According to HSE06, Ti6PdSe2 (P-62m) has a formation energy of -0.72 eV/atom.

At the r2SCAN level, WPt5 (P-62m) (+1% [1-100] uniaxial strain) shows a volume of 15.3 Å³/atom.

At the SCAN level, IrRh3Al12 (Imm2) ([100]–[001] shear strain: +3.6%) shows a density of states within about 0.4 eV of the Fermi level of 0.214 states/eV per atom.

According to r²SCAN+rVV10, C10H14O3Se (P-1) has a field gradient Vzz (Se) of -56.5 ×10²¹ V/m² and a field gradient's asymmetry (Se) of 0.30.

At the r²SCAN+SOC level, electron carriers in MgZn2O3 (Cc) shows a highest power factor over relaxation time (300 K) of 2.1 ×10¹⁰ W/(m K² s), a highest power factor over relaxation time (600 K) of 5.9 ×10¹⁰ W/(m K² s) and a highest power factor over relaxation time (900 K) of 11 ×10¹⁰ W/(m K² s).

At the r²SCAN with HSE06 band edges level, a gallium vacancy defect in YGG (yttrium gallium garnet) (24d site (0.38, 0, 0.25)) shows a zero phonon line (electron capture at charge -2) of 2.65 eV, a relaxation energy (electron capture at charge -2) of 1.21 eV, a mean phonon energy (electron capture at charge -2) of 50 meV, a lower bound on the Huang Rhys factor (electron capture at charge -2) of 24.2, a classical barrier to nonradiative capture (electron capture at charge -2) of 0.43 eV and an emission peak if radiative (electron capture at charge -2) of 1.44 eV.

According to r2SCAN, S 2p core-level photoemission in BiSc3S6 (P2_1/m) (reference: 2H-TaS2, in space group 194) has a binding energy from the valence band top of 160.24 eV, a binding energy shift of -0.57 eV, an initial state part of the shift of -0.94 eV and a screening part of the shift of 0.37 eV.

At the r²SCAN+SOC level, VMoSi3Ge (Cm) (+3% (100) biaxial strain) shows a density of states within about 0.2 eV of the Fermi level of 0.355 states/eV per atom, an energy relative to the unstrained cell of 29.27 meV/atom and a mean in-plane stress, positive in tension of 11.01 GPa.

According to r2SCAN, BaZrN2 (P4/nmm) has a mean linear thermal expansion (100 K) of 5.0 ppm/K, a mean linear thermal expansion (200 K) of 6.9 ppm/K, a mean linear thermal expansion (300 K) of 7.8 ppm/K, a mean linear thermal expansion (400 K) of 8.3 ppm/K, a mean linear thermal expansion (500 K) of 8.6 ppm/K and a mean linear thermal expansion (700 K) of 8.8 ppm/K.

At the HSE06 level, Be3Nb2N4 (P6_3/mmc) shows a calculated least direct gap of 1.98 eV and a calculated band gap with spin-orbit coupling of 1.58 eV.

At the r²SCAN+rVV10 level, UGeI6 (C2/m) shows an electron mass within layers of 12 m_e, an electron density of states mass of 16 m_e, an effective density of conduction states at 300 K of 1.6e+21 per cm³, a distance to the next conduction band of its spin of 0.00 eV, a hole mass of 4.1 m_e and a hole mass within layers of 3.2 m_e.

At the HSE06 level, La3LuZr4O14 (R-3m) shows a calculated band gap of 5.11 eV.

At the r²SCAN with HSE06 band edges level, a carbon dopant on a nitrogen site in K-phase YSiO2N (C2/c) (Wyckoff position 8f (0.04, 0.05, 0.87), at the chemical potential limit most favorable to the defect) (remark: By its imaginary polar vibration the perfect crystal would distort at 0 K, and these numbers are for the undistorted form) shows a formation energy with Fermi level at valence band top (charge 0) of 2.92 eV and a formation energy with Fermi level at valence band top (charge -1) of 5.32 eV.

According to r²SCAN+rVV10 shifted to the HSE06 gap, K2YbMgP2 (P-4m2) has a refractive index at long wavelengths of 2.49, an electronic permittivity of 6.22, a refractive index at 589 nm of 2.78, a birefringence at long wavelengths of 0.144, a birefringence at 589 nm of 0.165 and an onset of direct absorption at 1 per μm of 1.63 eV.

At the r²SCAN+rVV10 level, Rb2PtCl4 (P4/mmm) shows a mean Bader charge (Rb) of 0.86 e, a mean Bader charge (Pt) of 0.56 e and a mean Bader charge (Cl) of -0.57 e.

At the r2SCAN level, HfFeCo (Imma) shows a states at the Fermi level per eV per atom of its element (Hf 5d) of 0.49, a states at the Fermi level per eV per atom of its element (Fe 3d) of 0.47 and a states at the Fermi level per eV per atom of its element (Co 3d) of 0.62.

At the r2SCAN level, YRhPt2Ge2 (P-3m1) shows a calculated band gap with spin-orbit coupling of 0.00 eV.

According to r2SCAN, a SrCa7V8O16(13-1) slab (C2) (remark: may be polar) has a surface energy of 1.19 J/m2.

At the r2SCAN level, Sr2Ga7Al (P-4m2) shows a nearest neighbours (Ga–Ga) of 2.52 Å, a nearest neighbours (Ga–Al) of 2.64 Å and a nearest neighbours (Sr–Ga) of 3.36 Å.

At the r2SCAN level, CaMgPt2Ge2 (P-3m1) shows a states at Fermi level with spin-orbit coupling of 0.37 per eV per atom.

According to r2SCAN, CuAu4Zn2Al (R-3m) has a formation energy of -0.22 eV/atom.

At the r²SCAN+U+rVV10 level, Cs2MoI2Cl4 (I4/mmm) shows an energy above hull of 78 meV/atom, a density of 4.09 g/cm³ and a formation energy with spin-orbit coupling of -1.483 eV/atom.

At the G0W0+BSE level, KAuC2 (P4_2/mmc) shows a binding energy of the lowest direct exciton of 0.725 eV, an energy of the lowest bright exciton of 3.067 eV and a refractive index at 589 nm with excitons of 2.273.

According to r2SCAN, MgAu3Cu (C2/c) has a density of states within about 0.4 eV of the Fermi level of 0.281 states/eV per atom.